First-principles data

| crystal | space group | case | functional | remark | result |
|---|---|---|---|---|---|
| YCu2Si2 | I4/mmm | - | LAK | - | average DOS within approximately ±0.2 eV of the Fermi level 0.215 states/eV per atom |
| In2Ga3P3Se3 | Pmm2 | - | DFT-r2SCAN | - | calculated energy band gap 0.85 eV |
| PbTi0.25Ge0.75O3/K0.5Ag0.5SbO3 on PbTi0.25Ge0.75O3(001) | - | - | a dielectric-dependent hybrid+SOC | - | valence-band offset (PbTi0.25Ge0.75O3 minus K0.5Ag0.5SbO3) 0.443 eV; calculated bandgap of PbTi0.25Ge0.75O3 2.773 eV; calculated bandgap of K0.5Ag0.5SbO3 1.225 eV |
| LuSe | P-6m2 | - | DFT-PBEsol | the magnetic order is undecided | net magnetization 0.33 Bohr magnetons per atom |
| NbSi3CGe3 | Pmm2 | - | PET-MAD-S 1.6 (machine-learned potential) | - | incompressibility 102 GPa |
| InAsSb (Sb content 31.25%)/InAsSb (Sb content 12.5%) heterojunction, coherently strained to (001)-oriented InAs | - | - | HSE06+SOC | - | valence-band offset (InAs0.6875Sb0.3125 minus InAs0.875Sb0.125) 0.207 eV |
| intermetallic Cu6Zn8Al | R-3 | - | DFT-r2SCAN | - | wavelength of the dip in reflectivity 430 nm; R at the reflectance dip 45 % |
| intermetallic AuCu5 | P-62m | in the AuZn5 lattice | PET-OMat-S (machine-learned potential) | - | lowest optical phonon frequency at Γ (imaginary shown as negative) 47.26 cm-1 |